DFT results

| crystal | symmetry | case | method | remark | result | experimental value |
|---|---|---|---|---|---|---|
| Ba1 Ge2 Pt5 | Immm | - | DFT (r2SCAN) | - | average QTAIM charge of Ba 1.31 e; average QTAIM charge of Pt -0.50 e; average QTAIM charge of Ge 0.60 e | - |
| Ag1 Ga1 O5 Sc1 Y1 | P31m | - | an optimally tuned hybrid (PBE-based) | - | tuned short-range Hartree–Fock exchange fraction 25.1 %; Wannier spread Ω of the orbital used for tuning 1.13 Å² | - |
| Al4 As4 Cd1 S1 | R3m | - | DFT (r2SCAN) | - | second-order elastic constant C11 131 GPa; second-order elastic constant C12 45.7 GPa; second-order elastic constant C13 39.0 GPa; second-order elastic constant C33 145 GPa; second-order elastic constant C44 32.0 GPa; second-order elastic constant C14 -11.3 GPa | - |
| F-43m VFeSb(110) on I4/mmm Sr2TiO4(001) | - | - | r2SCAN+rVV10 | - | work of interfacial separation 1.38 J/m²; smallest cross-interface atomic separation 1.74 angstrom; interface dipole barrier 3.48 eV | - |
| Zr2Si | I4/mcm | +1.6% biaxial strain in the (001) plane, other dimensions held | hybrid DFT (HSE06) | - | lowest zone-center optical phonon frequency (negative if imaginary) 143.6 1/cm | - |
| Pb (111)/MoSi2 (101) interface | - | - | r2SCAN+rVV10 | - | work of separation (WoS) 1.42 J/m²; adhesion work (no more than twice the surface energy of the metal) 0.93 J/m²; contact angle (CA) 0 °; interfacial distance 2.33 angstrom | - |
| Hf1 Rb2 Se6 U2 | C2/m | - | r2SCAN+rVV10 shifted to the HSE06 gap | - | computed blueshift of the absorption onset from the bandgap 0.03 eV; photon energy at which the direct absorption coefficient reaches 10 μm⁻¹ 1.14 eV; photovoltaic efficiency limit of a 0.5 μm film from direct optical transitions 30.0 % | - |
| P1 Se2 Zr2 | C2/m | - | optPBE-vdW | - | atomic volume 23.1 Å3/atom | - |
| B2 O6 Sr1 Zr1 | R-3 | - | DFT (r2SCAN) | - | G 48.4 GPa; elastic modulus 127 GPa; Poisson's ratio ν 0.31; D_calc 4.02 g/cm^3; bulk modulus under hydrostatic loading 102 GPa; universal anisotropic index 2.0 | - |
| Hf1 Si1 Zr1 | Ima2 | - | DFT (r2SCAN) | - | mean imaginary dielectric constant ε₂ due to interband transitions at wavelengths of 800 to 2500 nm 29 | - |
| Er1 Lu2 N3 | P-3m1 | - | DFT (r2SCAN) | - | valence-band separation E_v1 − E_v2 0.00 eV | - |
| Nb2 Pd3 Pt1 | Pmm2 | - | DFT (PBEsol) | - | unit-cell parameter a 2.799 angstrom; lattice parameter b 3.925 angstrom; lattice parameter c 8.368 angstrom; D_calc 12.65 g/cm^3; mean NN distance 2.769 angstrom | - |
| Fe1 In2 Se1 Te3 | P1 | - | r2SCAN+rVV10 | - | barycentre of the filled part of the Te 5s band referenced to the valence band edge E_v -11.19 eV; 5p orbital population per Te atom (occupied states) 4.4; barycentre of the filled part of the Te 5p band referenced to the valence band edge E_v -2.59 eV; 4p orbital population per Se atom (occupied states) 4.6; barycentre of the filled part of the Se 4p band referenced to the valence band edge E_v -3.10 eV | - |
| Mg1 Te3 Zn2 | Cc | Al_{Zn}, Wyckoff position 4a at (0.0, 0.42, -0.0), chemical potentials most favourable to the defect | r2SCAN+rVV10 with HSE06 band edges | - | defect formation energy at mid-gap 0.20 eV | - |
| Bi1 In2 Pd8 | P4/mmm | - | DFT (r2SCAN) | metallic, and in good metals electrons carry most of the heat | K/G 3.05; longitudinal sound velocity 4.28 km/s; transverse sound velocity 2.04 km/s; Debye-averaged speed of sound 2.30 km/s; T_D 265 K; minimum lattice thermal conductivity κ_min 0.70 W/(m K) | - |
| Ag1 Al1 Mo8 Nb4 Ti2 | C2/m | +1.6% [100] uniaxial strain, lateral dimensions fixed | DFT (PBEsol) | - | average DOS within approximately ±0.4 eV of the Fermi level 0.991 states/eV per atom; strain-induced change in total energy 3.904 meV/atom; uniaxial normal stress (compression negative) 4.879 GPa | - |
| Ge1 Pd8 | I4/mmm | - | DFT (r2SCAN) | - | atomic volume 14.8 Å3/atom | - |
| germanium substituting for gallium at the Au(001)/GaAs(001) interface | - | 2D concentration of 0.78×10¹⁴ atoms per cm² | DFT (r2SCAN) | an idealized interface; this method failed its lab check on Si and Ge | change in n-type Schottky barrier height (doped − undoped) -0.06 eV | - |
| CeTh2N4 | Pbam | - | DFT (r2SCAN) | - | heat of formation -1.74 eV per atom | - |
| Ag1 Nb3 O8 | Ibam | - | DFT (r2SCAN) | - | Ag-site V_zz 4.56 ×10²¹ V/m²; silver electric field gradient (EFG) asymmetry parameter 0.59 | - |
| Cs2CuF8 | C2/m | - | r2SCAN shifted to the HSE06 gap | - | n(589 nm) nearly ⊥ bc 1.64; refractive index at 589 nm for light polarized along b 1.77; principal refractive index at 589 nm (axis inclined 3° to c) 1.82 | - |
| Co1 Cr3 N1 | Cmcm | - | DFT (r2SCAN) | - | atomic volume 11.0 Å3/atom | - |
| As1 In3 Te3 | Cm | - | HSE06 + spin-orbit coupling | - | relaxation-time-normalized electrical conductivity of the undoped crystal at 300 K 0.00067 ×10¹⁸ per Ω m s; relaxation-time-normalized electrical conductivity of the undoped crystal at 600 K 0.078 ×10¹⁸ per Ω m s; relaxation-time-normalized electrical conductivity of the undoped crystal at 900 K 0.47 ×10¹⁸ per Ω m s | - |
| Ge5 Sn1 | P3m1 | under an applied pressure of 1.5 GPa | SevenNet-l3i5 (machine-learned potential) | - | lowest zone-center optical phonon frequency (negative if imaginary) 44.36 1/cm | - |
| chalcopyrite ZnGeN2 | - | (110) facet, 4.8 Å thick film | DFT (r2SCAN) | - | E_vac − E_VBM 5.96 eV | - |
| Mn1 S2 Sr1 | Cmcm | - | DFT (r2SCAN) | - | mean Mn spin magnetic moment including the spin polarization it induces 4.78 μ_B | - |
| Ag1 In4 Li1 Sn2 Sr2 | Amm2 | 1/1 superlattice | hybrid DFT (HSE06) | - | atomic volume 27.1 Å3/atom | - |
| Ba2 Nd1 O6 Ru1 | C2/m | - | r2SCAN and HSE06 | - | static dielectric constant ε_0 27.5 | - |
| C9H8O4S | P-1 | F_{O}, 2i position, fractional coordinates 0.24, 0.61, 0.89 | r2SCAN+rVV10 with HSE06 band edges | - | E_ZPL (hole capture, initial charge 0) 1.88 eV; d_FC (hole capture, initial charge state 0) 0.21 eV; average phonon energy ⟨ħω⟩ for hole trapping at a defect of charge 0 137 meV; emission peak energy for radiative hole capture in charge state 0 1.67 eV; emission bandwidth at 300 K for hole capture by a center of charge 0 0.40 eV | - |
| Cd1 Mg2 O3 | P-3m1 | - | derived from AMSET without the carriers' screening of phonons (r2SCAN's bands fitted to HSE06's, with spin-orbit coupling), and from the phonons' Boltzmann equation (r2SCAN) | - | figure of merit zT at 900 K and optimal electron doping, with κ_l scaled from its 300 K value 0.0526 | - |
| tetragonal Fe2B | - | (101) facet, Fe termination above B | DFT (r2SCAN) | - | E_vac − E_F 4.13 eV | Fe2B (I4/mcm): work function = 3.3 eV |
| Bi1 Cd1 Mg14 | P-6m2 | - | DFT (r2SCAN) | - | D_calc 3.02 g/cm^3; energy relative to competing phases 41 meV/atom; E_coh 1.74 eV per atom; Fermi-level density of states 0.35 per eV per atom | - |